Simulation summary

Q: What does r2SCAN give for tetragonal RuBa2N2 (I4/mmm)?
A: The formation energy is -0.55 eV/atom.

Q: What does r2SCAN give for orthorhombic SnPbCd2Cs4 (Amm2)?
A: The formation energy is -0.29 eV/atom.